CdTe (Pnma, #62)
functional: r²SCAN+rVV10
gap slope with pressure: -154 meV/GPa
theoretical gap slope with log volume: 2.46 eV
hydrostatic bulk modulus: 15.9 GPa
measured: CdTe (F-43m): pressure slope of the gap 80 meV/GPa (direct), bulk modulus 42.1 GPa